K2BaMo2O8 [R-3m], gap: G0W0
functional: the Bethe-Salpeter equation (on r2SCAN's bands)
BSE binding energy of the lowest singlet exciton: 2.676 eV
energy separation from S_1 to the first bright excitonic state: 282 meV
energy difference ΔE between the first non-dark singlet state and the lowest singlet state: 282 meV
total oscillator strength of the first bright excitonic transition: 0.48 per nm³
polarization-maximized oscillator strength of the lowest bright excitonic transition: 0.7 per nm³
singlet–triplet exchange splitting of the lowest exciton: 466.7 meV